DFT results

formula & symmetry & method & result \\
\hline
Li2Ca3Cl8 & Cmce & HSE06 hybrid DFT & calculated direct gap Eg^dir 6.94 eV; calculated Eg (with SOC) 6.94 eV \\
In3GaB2As6 & P3m1 & DFT (PBEsol) & average volume per atom 22.1 Å³/atom \\